[r2SCAN+U+rVV10] C12H24Ca2N6NiO24 in P-1: effective mass of holes at 3° to the a-axis = 16 m₀
[r²SCAN] Sr2MgPt4Al3 in P-4m2: width of the photon-energy range with hyperbolic dispersion = 0.00 eV, mean interband ε″ (800–2500 nm) = 39
[r2SCAN+rVV10] BaGa2GeS6 in C2/c: electric field gradient Vzz at Ba = -6.79 ×10²¹ V/m², Ba-site field-gradient asymmetry parameter = 0.96, Ba NQCC (absolute value) = 38.8 MHz, position of the highest-frequency peak in the barium NQR spectrum = 22.1 MHz, electric field gradient Vzz at Ga = -4.51 ×10²¹ V/m², Ga-site field-gradient asymmetry parameter = 0.63
[r²SCAN] HfNiRu2B in P4/mmm: elastic constant C11 = 472 GPa, elastic constant C12 = 137 GPa, elastic constant C13 = 128 GPa, elastic constant C33 = 439 GPa, elastic constant C44 = 97.9 GPa, elastic constant C66 = 119 GPa
[r²SCAN] SrY2IrO6 in P21/c: bulk modulus B = 122 GPa
[r2SCAN+rVV10] RbKAuI in R3m: theoretical band gap = 3.1 eV
[GGA-PBEsol] ScSnTe in P4/nmm: density of states N(E) averaged over approximately EF ± 0.2 eV = 0.501 states/eV per atom
[r²SCAN] Ba2Au6SnSi in R-3m: DOS at the Fermi level = 0.36 per eV per atom
[r2SCAN+SOC] TlIn(SeO4)2 in C2/m: spin-orbit-induced spin splitting in the valence band = 0.00 meV, valence-band spin-splitting coefficient α = 0.00 eV Å, spin-orbit-induced spin splitting in the conduction band = 0.00 meV, coefficient α of the linear-in-k spin splitting in the conduction band = 0.00 eV Å
[r²SCAN] Ti6C2O2N in C2/m: modulus of rigidity = 129 GPa, Young modulus = 324 GPa, lateral contraction ratio ν = 0.25, density = 5.08 g cm⁻³, hydrostatic bulk modulus = 217 GPa, universal anisotropic index = 0.05
[r²SCAN] bixbyite In2O3, carbon–hafnium defect pair (CO–HfIn) (remark: C_O–Hf_In(+7) may not be converged): metastable ε(6+/7+) − Ev = 0.42 eV
[r²SCAN] Ti5ZnAl2 in I4/mmm: average QTAIM charge of Ti = 0.63 e, average QTAIM charge of Zn = -1.46 e, average QTAIM charge of Al = -0.83 e
[mBEEF] Pd2PtGa2 in C2 (remark: doubtful: it includes the strain energy of another functional's geometry): formation energy per atom = -0.6 eV atom⁻¹
[HSE06] c-Si, zinc–sodium defect pair (Zn_{Si}–Na_{i}): net magnetic moment of the defect with charge 0 = 1 μ_B, net magnetic moment of the defect with charge -1 = 0 μ_B
[r²SCAN] Mn15Co4Ga in P4/mmm: gallium 4p occupation number per atom = 3.1, EF-referenced center of mass of the occupied Ga 4p partial DOS = -3.60 eV
[r²SCAN] Fe3Rh3Si2 in R3m: nearest-neighbour Fe–Fe distance = 2.45 angstrom, nearest-neighbour Fe–Rh distance = 2.49 angstrom, nearest-neighbour Fe–Si distance = 2.49 angstrom, nearest-neighbour Rh–Si distance = 2.50 angstrom
[r2SCAN+D3(BJ)] RhAlBr6 in C2, fixed RhAlCl6 cell: lowest q = 0 optical phonon frequency ν_opt (minus sign if imaginary) = 86.42 cm⁻¹
[HSE06] C8H18MnN16O6 in P-1: theoretical direct gap Eg^dir = 3.27 eV
[r²SCAN] half-Heusler TiCoAs (remark: signs depend on the cell's orientation): electronic part of the linear electro-optic coefficient r41 = -0.10 pm/V
[optPBE-vdW] MnPd2Pb in Fm-3m: density of states N(E) averaged over approximately EF ± 0.2 eV = 0.552 states/eV per atom, average vF = 5.632 10⁵ m/s, spin polarisation in the vicinity of the Fermi level = -3.59 %, maximum spin magnetic moment on a single atom = 4.012 μ_B
[r²SCAN] amorphous indium gallium zinc oxide (Ga/(In+Ga+Zn) = 0.2, Zn/(In+Ga+Zn) = 0.12) (remark: a learned potential made the glass): static dielectric constant = 15.255
[GGA-PBEsol] SnPb3S8 in R-3 (remark: doubtful: the gap is so narrow that the bands may be crossed or inverted): theoretical band gap = 0.1 eV
[r²SCAN] SrPt5Ga3 in Cmcm: width of the photon-energy range with hyperbolic dispersion = 0.00 eV, mean interband ε″ (800–2500 nm) = 43
[r2SCAN+rVV10] Sr2MgAu3Sb4 in P-4m2: Mg NQCC (absolute value) = 3.34 MHz, position of the highest-frequency peak in the magnesium NQR spectrum = 1.00 MHz